Computed values

Compound  Symmetry  Theory  Remark  Result
tetragonal Ta5Ge3  #140  DFT (r2SCAN)  -  cell volume (Z = 4) 527.0 Å³; volume per atom 16.47 Å³
orthorhombic Ta2Pd  #69  hybrid DFT (HSE06)  -  unit cell volume (12 atoms) 200.8 Å³
trigonal MnPdTeO6  #163  r²SCAN+U  -  volume of the conventional unit cell (Z = 2) 209.9 Å³
NaAsS2  P21/c  r²SCANh  -  unit-cell volume (16 atoms) 377.6 Å³
tetragonal Ba2TiSnO6  #99  rigid-ion Morse (force field)  doubtful  unit-cell volume 134.1 Å³; number of formula units Z 1; volume per atom 13.41 Å³
rhombohedral Cu5Si (pentacopper silicide)  #155  DFT-PBEsol  -  volume of the unit cell (hexagonal axes, Z = 3) 205.4 Å³; volume per atom 11.41 Å³
rhombohedral In4GaP3As2  #160  DFT-PBEsol  -  unit cell volume (hexagonal axes) 762.9 Å³; number of atoms in the cell 30
monoclinic In4S2Se3Te  #6  rVV10  -  cell volume V (10 atoms) 278.0 Å³
W2MoO7  Cmmm  r²SCAN+U+rVV10  -  unit cell volume (20 atoms) 253.6 Å³; volume per atom 12.68 Å³
orthorhombic Zr5In  #65  DFT-PBEsol  -  cell volume 262.6 Å³; number of formula units Z 2; volume per atom 21.88 Å³
trigonal Sr3Ag2Mg2P4  #164  DFT (r2SCAN)  -  unit cell volume 256.9 Å³; number of atoms in the cell 11; volume per atom 23.36 Å³
Ni3Sn  P63/mmc  DFT (r2SCAN)  -  unit cell volume 100.3 Å³; number of formula units Z 2
rhombohedral LuSc15W16N48  #146  r²SCANh  -  unit cell volume (hexagonal axes, 240 atoms) 2770 Å³; volume per atom 11.54 Å³
rhombohedral La2Te2S  #166  rev-vdW-DF2  -  cell volume (hexagonal axes) 521.3 Å³; number of formula units Z 3
cubic Ir3Sn7  #229  DFT-PBE  -  volume of the unit cell (Z = 4) 860.8 Å³; volume per atom 21.52 Å³
orthorhombic MnSn2Se3  #62  r²SCAN+rVV10  -  volume of the unit cell (Z = 4) 644.6 Å³
monoclinic RbGdPdO3  #12  r²SCAN+rVV10  -  unit-cell volume (24 atoms) 376.3 Å³
trigonal Hf3ZrN2S2  #156  MACE-MPA-0 (machine-learned potential)  -  volume of the conventional unit cell 117.7 Å³; number of formula units Z 1
monoclinic ZrNbWN5  #4  DFT (r2SCAN)  -  cell volume 423.4 Å³; number of formula units Z 4
NdPd2Ag5  I4/mmm  DFT-PBEsol  -  unit cell volume (Z = 4) 560.6 Å³
Ba2Sr3Ga2  C2/m  DFT (r2SCAN)  -  unit cell volume 604.8 Å³; number of atoms in the cell 14; volume per atom 43.20 Å³
inverse spinel nickel cobalt oxide  #74  hybrid DFT (HSE06)  -  conventional cell volume 266.6 Å³; number of atoms in the cell 28; volume per atom 9.520 Å³
Li3NdTe3  R-3  r²SCAN+rVV10  -  volume of the conventional unit cell (hexagonal axes, 42 atoms) 1199 Å³
hexagonal ScTiPbN  #186  MACE-MPA-0 (machine-learned potential)  -  cell volume V 132.3 Å³; number of atoms in the cell 8; volume per atom 16.53 Å³
tetragonal MnB (manganese monoboride)  #141  MACE-MPA-0 (machine-learned potential)  -  volume of the unit cell (16 atoms) 125.1 Å³; volume per atom 7.816 Å³
In5W8O20  P21/c  DFT (r2SCAN)  -  volume of the unit cell 875.8 Å³; number of atoms in the cell 66; volume per atom 13.27 Å³
monoclinic SnGeSi2O8  #12  r²SCAN+rVV10  -  volume of the conventional unit cell 218.7 Å³; number of formula units Z 2
hexagonal Mg2Pd3O8  #186  PET-OMAD-S (machine-learned potential)  -  cell volume V (Z = 2) 287.8 Å³
orthorhombic Bi2CoO3(SO4)  #57  r²SCAN+U+rVV10  -  unit cell volume (Z = 4) 597.5 Å³; volume per atom 13.58 Å³
tetragonal Pt4Al  #87  DFT (LDA)  -  volume of the unit cell (10 atoms) 146.1 Å³
orthorhombic Fe3Co2Pt  #65  DFT-PBE  -  cell volume 149.4 Å³; number of formula units Z 2
tetragonal Tl2SnTe  #122  GAM  -  cell volume 726.5 Å³; number of atoms in the cell 16